Calculated properties

Compound, Symmetry, Functional, Remark, Result
Na2MnO2, C2/c, r2SCAN+U, -, total magnetic moment per atom 0.00 μ_B/atom
LiCdSb, F-43m, r2SCAN+rVV10, -, formation energy relative to the convex hull 0.0 meV per atom; cohesive energy 2.37 eV per atom; theoretical density 5.45 g/cm^3; formation energy with SOC -0.453 eV per atom
SrMg9Zn3, C2/m, r2SCAN meta-GGA, -, elastic shear modulus 28.4 GPa; tensile modulus 69.7 GPa; Poisson's ratio 0.23; theoretical density 2.95 g/cm^3; modulus of hydrostatic compression 42.4 GPa; universal elastic anisotropy index 0.29
C6H4BrHgNO2, C2/c, r2SCAN+rVV10, -, valence band DOS mass 6.6 mₑ; NV (300 K) 4.2e+20 per cm³; energy separation between the two highest valence bands 0.00 eV
Ta5TiWCo5, Cm, EAM (force field), not the ground state, Voigt–Reuss–Hill shear modulus 34.86 GPa; aggregate Young's modulus Y (VRH) 97.28 GPa; highest Γ-point phonon frequency of the simulation cell 254.1 cm⁻¹; mixing energy relative to Ti6WCo5 and Ta6WCo5 in the Immm structure 4.746 meV per atom; ν_VRH 0.396; longitudinal sound velocity vl (polycrystalline) 3.882 km/s
Sr2LaF7, P3m1, r2SCAN meta-GGA, -, optical dielectric constant 2.42; ionic permittivity 8.96; refractive index (RI) 1.56; birefringence magnitude 0.020; reflectivity below the band gap 0.047; electronic contribution to the polarizability 11.4 Å³ per formula unit
Tl2BaBe2F8, R-3m, HSE06 hybrid DFT, -, calculated lowest direct bandgap 6.22 eV; calculated electronic band gap Eg with SOC included 5.80 eV; calculated direct band gap with SOC 5.92 eV
TiRuAl2, F-43m, SCAN, -, directional harmonic mean hole mass ⟨1/mh*⟩⁻¹ 0.564 mₑ